compound & space group & system & theory & electronic specific-heat coefficient γ [mJ/(mol K²)] \\
\hline
NiCu & I4$_1$/amd & (001) slab, 8.7 Å film & PBEsol+DMFT & 39.08 \\
Ti$_2$NbMoSe$_8$ & Cm & +0.5% biaxial strain in the (100) plane & PBEsol+DMFT & 34.88 \\
hexagonal NiTe & - & - & PBEsol+DMFT & 3.286 \\
ErZrCo$_2$ & Fm$\bar{3}$m & -3% biaxial strain in the (110) plane & PBEsol+DMFT & 13.348 \\
ZrNiSi$_2$ & P4mm & - & PBEsol+DMFT & 3.924 \\
VAl$_2$ & Cmmm & - & PBEsol+DMFT & 7.869 \\
FeCo$_3$B$_4$ & Cmc2$_1$ & - & PBEsol+DMFT & 24.696 \\
CaPdIn$_2$ & - & film, in (001) orientation,, about 8 Å thick & PBEsol+DMFT & 5.888 \\
TiMo$_2$SSe$_5$ & P3m1 & - & PBEsol+DMFT & 8.982 \\
Ba2NbSnO6 & P4/mmm & - & PBEsol+DMFT & 13.12 \\
YVGe & P4/nmm & (100) slab, 9.6 Å film & PBEsol+DMFT & 15.213 \\
Ta8Co & I4/mmm & -3% biaxial strain in the (001) plane & PBEsol+DMFT & 17.811 \\